According to r2SCAN+U, triclinic Ca2NiSbO6 [P-1] has a sizes of spin moments (with spin-orbit coupling, Ni) of 1.09 μB and a net spin moment (with spin-orbit coupling) of 1.00 μB per formula unit.
At the r2SCAN+rVV10 level, orthorhombic Fr2MnTiS4 (francium manganese titanium sulfide) [Fddd] shows a sizes of spin moments (with spin-orbit coupling, Mn) of 4.00 μB and a sizes of spin moments (with spin-orbit coupling, Ti) of 0.17 μB.
According to r2SCAN+rVV10, trigonal KTlPaI6 (potassium thallium protactinium iodide) [P-31c] has a sizes of spin moments (with spin-orbit coupling, Pa) of 0.96 μB.
According to r2SCAN, Pu3As2O2 [C2/m] has a sizes of spin moments (with spin-orbit coupling, As) of 0.19 μB and a net spin moment (with spin-orbit coupling) of 13.56 μB per formula unit.